Computed values

## B<sub>2</sub>BeGeO<sub>6</sub> [R-3]
DFT (r2SCAN) results
unit cell volume (hexagonal axes, 30 atoms): 229.5 Å³

## Co-Pd-Ni compound Co<sub>3</sub>PdNi [R3m]
DFT (PBEsol) results
unit cell volume (hexagonal axes): 171.3 Å³
number of atoms in the cell: 15

## Sc-Pd-Cu compound Sc<sub>3</sub>Pd<sub>2</sub>Cu [P4/mmm]
DFT (PBEsol) results
unit cell volume: 102.9 Å³
number of formula units Z: 1

## NaYTe4O10 [P42/nbc]
r2SCAN+D3 results
unit cell volume (64 atoms): 1064 Å³
volume per atom: 16.63 Å³

## CoPt8 [I4/mmm]
HSE03 results
unit cell volume: 269.2 Å³
number of atoms in the cell: 18
volume per atom: 14.96 Å³

## O<sub>2</sub>Si [C2/c]
DFT (PBE) results
unit cell volume (Z = 8): 374.2 Å³

## Ag-Cu compound AgCu [P4/mmm]
SevenNet-l3i5 (machine-learned potential) results
unit cell volume: 149.5 Å³
number of formula units Z: 5

## NaCl-type CHf
SCAN results
unit cell volume (8 atoms): 98.25 Å³

## tungsten carbide W<sub>4</sub>C<sub>3</sub> [R-3m]
PET-OMat-S (machine-learned potential) results
unit cell volume (hexagonal axes): 240.2 Å³
number of atoms in the cell: 21

## AlAs<sub>2</sub>In<sub>3</sub>P<sub>2</sub> [Cm]
DFT (PBEsol) results
unit cell volume: 404.7 Å³
number of formula units Z: 2
volume per atom: 25.29 Å³

## lacunar spinel GaMo<sub>4</sub>S<sub>8</sub> [F-43m]
MACE-MPA-0 (machine-learned potential) results
unit cell volume (Z = 4): 951.2 Å³

## tin cadmium mercury sulfide Sn<sub>2</sub>CdHgS<sub>4</sub> [P2/m]
DFT (r2SCAN) results
unit cell volume: 208.5 Å³
number of formula units Z: 1
volume per atom: 26.06 Å³

## indium antimonide In<sub>3</sub>Sb [Pmm2]
DFT (r2SCAN) results
unit cell volume: 110.9 Å³
number of formula units Z: 1

## cesium barium lead fluoride Cs<sub>2</sub>BaPbF<sub>6</sub> [R3]
DFT (r2SCAN) results
unit cell volume (hexagonal axes, 30 atoms): 702.9 Å³

## tantalum niobium tungsten boride TaNbW<sub>2</sub>B<sub>4</sub> [Pmm2]
DFT (r2SCAN) results
unit cell volume: 86.32 Å³
number of formula units Z: 1

## LiGaGeSe4 [I-4]
r2SCAN+rVV10 results
unit cell volume: 336.8 Å³
number of atoms in the cell: 14